Calculated properties

Crystal	Space group	Case	Theory	Remark	Result
Fe3Ge2	P-6m2, No. 187	-	r²SCAN	-	Fe 3d PDOS at E_F (states/eV/Fe atom) 0.58; Ge 4s PDOS at E_F (states/eV/Ge atom) 0.029; Ge 4p PDOS at E_F (states/eV/Ge atom) 0.23
klockmannite CuSe	-	positive charge carriers (holes)	r2SCAN + SOC	The undoped crystal's own electrons and holes change the coefficient by 10 μV/K or more up to 10²¹ per cm³ at 300 K, up to 10²¹ at 600 K and up to 10²¹ at 900 K, and the second set's often at heavier doping and lower temperature too. Those values hang on the overlap, and on giving electrons and holes the same relaxation time. r2SCAN can close a real gap	S at carrier concentration 1e+18 cm⁻³ and T = 300 K 8 μV/K; S at carrier concentration 1e+19 cm⁻³ and T = 300 K 8 μV/K; S at carrier concentration 1e+20 cm⁻³ and T = 300 K 8 μV/K; S at carrier concentration 1e+21 cm⁻³ and T = 300 K 7 μV/K
NaAgGa2O4	I-4, No. 82	-	r²SCAN	-	cell volume per atom 13.2 Å3/atom
Sr2(CN2)Cl2	C2/m, No. 12	Cl vacancy	r2SCAN with HSE06 band edges	-	zero-phonon line for hole capture in charge state 0 3.68 eV; Franck–Condon relaxation energy on hole trapping by the 0 charge state 1.04 eV; avg. phonon energy (h⁺ capture at q = 0) 28 meV; Huang–Rhys factor S (lower bound, hole capture, q = 0) 37.6; classical activation energy for non-radiative capture of a hole by the defect with charge 0 1.68 eV; emission peak energy for radiative hole capture in charge state 0 2.65 eV
Nb21S8	I4/m	at 600 K	r²SCAN	-	size of cubic forces relative to harmonic forces in per cent for classical thermal motion 21; four-phonon scattering as a percentage of all scattering of heat-carrying phonons 8; percent of lattice heat conduction due to interband phonon tunneling 8
Ti2ZnAl	P4/mmm, No. 123	-	r²SCAN	-	unscreened plasma frequency 4.08 eV; root-mean-square Fermi velocity 4.71 ×10⁵ m/s; ρ_0 × λ 14.8 ×10⁻¹⁶ Ω m²; min. plasma freq. 3.37 eV; ħω_p (max) 4.39 eV; best-axis ρλ 13.0 ×10⁻¹⁶ Ω m²
Rb3AgO3	P-1, No. 2	-	r²SCAN	-	effective hole mass m_h parallel to [10−1] 6.5 mₑ; effective mass of holes at 8° to the b-axis 13 mₑ; effective mass of holes at an angle of 23° to [101] 47 mₑ
Ga7AlN5As3	P3m1	-4.5% biaxial strain in the (0001) plane	r²SCAN	without LO-TO splitting	highest phonon wavenumber at q = 0 (without LO–TO splitting) 646 cm⁻¹
ZnV4(PO4)6	P-1, No. 2	-	r2SCAN+U	-	cell volume per atom 11.5 Å3/atom
Cu2SO4	C2/c, No. 15	-	r²SCAN	-	C46 3.0 GPa
Cu6InSn	P-3m1, No. 164	superlattice period 2 + 2	SevenNet-0 (machine-learned potential)	-	E_form 0.00 eV atom⁻¹
Ru3Ir	P-6m2	-	HSE	doubtful: it includes the strain energy of another functional's geometry	E_form -0.02 eV atom⁻¹
PtCo3Si4	R3, No. 146	-	r²SCAN	-	density ρ 8.753 g cm⁻³; mean nearest-neighbor separation 2.340 Å; unit-cell parameter a 6.351 Å; unit-cell edge length c 7.890 Å; average of the 13 shortest interatomic distances from the Pt site 2.614 Å
AgV3O8	P21/m, No. 11	(100) surface, O termination above V, from the bulk band edges	HSE	-	E_vac − E_CBM 5.25 eV
Cmcm ScGe(010) on Fm-3m GeTe(111)	-	-	r2SCAN+rVV10	-	minimum distance across the interface d_min 2.48 Å; interfacial dipole shift -1.48 eV
HfZrZn12In2	I4/mmm, No. 139	constrained to the HfZrPd12In2 lattice	MACE-MPA-0 (machine-learned potential)	-	bulk elastic modulus 90 GPa
C14H16B2F4N4	P21/c, No. 14	-	r2SCAN+rVV10	-	energy above the convex hull 170 meV atom⁻¹; cohesive energy 5.03 eV atom⁻¹; density ρ 1.58 g cm⁻³
NiPd2Zn3	P4/mmm, No. 123	-	r²SCAN	-	phonon energy ħω below which 50% of the resistivity ρ(77 K) arises 12 meV
FeIrSi8	Cmmm, No. 65	-	HSE	-	cell volume per atom 14.9 Å3/atom
Ag2TeSe2S	Cc, No. 9	-	r2SCAN+rVV10 and r2SCAN	-	C11 43.6 GPa; C12 25.4 GPa; C13 9.6 GPa; C22 73.1 GPa; C23 22.4 GPa; C33 29.7 GPa
Cd2ZnSe2S	Cmc21, No. 36	n-type conduction	r2SCAN + SOC	-	S at carrier concentration 1e+18 cm⁻³ and T = 300 K -238 μV/K; S at carrier concentration 1e+19 cm⁻³ and T = 300 K -84 μV/K; S at carrier concentration 1e+20 cm⁻³ and T = 300 K -23 μV/K
elpasolite Cs2AgBiCl6	-	-	r²SCAN	-	E_form -1.57 eV atom⁻¹
KPb2PuBr8	P2/m, No. 10	-	r2SCAN+rVV10 shifted to the HSE06 gap	-	long-wavelength limit of the optical refractive index n_∞ 1.85; optical permittivity ε_opt 3.42; n at 589 nm 1.89; double refraction at long wavelengths 0.045; optical birefringence at 589 nm 0.048; V-number 31
Nb6CP2	C2/m, No. 12	-	r²SCAN	-	C44 127 GPa; C55 124 GPa; C66 147 GPa; C15 -3.2 GPa; C25 9.9 GPa; C35 -7.3 GPa